We ran HSE06 + SOC on p-type carriers in Ag2HgSiO4 (Fmm2) and found that its S (600 K, doping 1e+18 cm⁻³) is 744 μV/K, its S (600 K, doping 1e+19 cm⁻³) is 546 μV/K, its S (600 K, doping 1e+20 cm⁻³) is 350 μV/K and its S (600 K, doping 1e+21 cm⁻³) is 170 μV/K.
We ran r2SCAN on Hf4PdC3 (R-3m) (remark: metallic, and in good metals electrons carry most of the heat) and found that its bulk-to-shear modulus ratio is 1.90, its longitudinal sound velocity is 5.21 km s⁻¹, its shear wave velocity is 2.90 km s⁻¹, its mean acoustic wave velocity is 3.23 km s⁻¹, its Debye characteristic temperature is 398 K and its κ_min is 1.0 W/(m·K).
When CrAsS (Pca21) is calculated with r2SCAN, the electron DOS effective mass is 1.6 m_0, the effective conduction band density of states (300 K) is 5.3e+19 cm^-3, the energy distance to the next-lowest conduction band with the same spin orientation is 0.00 eV, the separation between the spin-up and spin-down conduction band minima is 0.23 eV, the effective mass of a hole (m*h) is 0.80 m_0 and the mh* (DOS) is 2.0 m_0.
We ran r2SCAN on BeCu2BrCl3 (Cm) and found that its V/N is 21.0 A^3/atom.
When Hf4C3N (R-3m) is calculated with r2SCAN, the theoretical band gap in the presence of spin-orbit coupling is 0.00 eV.
When BaSrTi2O6 (Fm-3m) (on the r2SCAN structure) is calculated with PBE0, the theoretical bandgap is 4.02 eV. As measured, Ba0.5Sr0.5TiO3 (alloy, Pm-3m) has an optical gap of 3.05 eV (film, spin-coated at 5500 rpm on Si, annealed at 850 C, Tauc plot from reflectance).
We ran r²SCAN+rVV10 shifted to the HSE06 gap on C14H15N3O3 (P-1) and found that its threshold energy for direct absorption of 1 per micrometer is 3.28 eV, its theoretical energy difference ΔE (absorption onset minus band gap) is 0.17 eV, its threshold energy for direct absorption of 10 per micrometer is 3.37 eV, its direct absorption coefficient at 589 nm is 0.00 per μm and its η_max of an ideal 0.5 μm thick solar cell (direct transitions only) is 2.4 %.
When Li6CrO5Br (I-4m2) is calculated with r²SCAN+U, the formation energy per atom is -2.07 eV atom⁻¹.